First-principles data

Task: estimate the optB88-vdW result for GePbCSn [Pmm2].
Answer: conventional cell volume (Z = 1) 100.5 Å³